DFT results

formula & space group & case & theory & remark & surface energy [J/m^2] \\
\hline
GaAsSe & Pm & (010) surface plane & r2SCAN & - & 0.7 \\
ZrRuRhGa & F$\bar{4}$3m & (110) surface plane, 11.0-Å-thick slab & rVV10 & doubtful: it includes the strain energy of another functional's geometry & 2.1 \\
Hg8Cd3MoTe12 & P1 & (101) surface & r2SCAN+rVV10 & - & 0.3 \\
SmRu2Ge2 & I4/mmm & (101) surface, ending in Ge over Ru & r2SCAN & - & 2.0 \\
U$_3$Hf$_5$C$_8$ & C2/m & (001) surface plane & r2SCAN & - & 1.0 \\
La$_3$SnO & Pm$\bar{3}$m & (110) surface plane & r2SCAN+rVV10 & - & 1.1 \\
TiNbMo$_4$Ru$_2$ & R$\bar{3}$m & (11$\bar{2}$0) surface plane, 6.6-Å-thick slab & PET-MAD-S 1.6 (machine-learned potential) & - & 2.6 \\
La2NiRh2 & Cmce & (001) surface, ending in half a plane of Ni over La & r2SCAN & - & 1.2 \\
Ta$_2$PtPd$_4$ & C2/m & (001) surface plane, 12.6-Å-thick slab & PBEsol & - & 2.7 \\
NaSr$_3$IrO$_6$ & R$\bar{3}$c & (11$\bar{2}$0) surface plane & r2SCAN & - & 1.0 \\
CrRuB$_4$ & Pmma & (013) surface plane, spin-restricted & r2SCAN & - & 3.2 \\
Y$_2$MnIr$_3$ & P6$_3$/mmc & (10$\bar{1}$3) surface plane & r2SCAN & - & 1.9 \\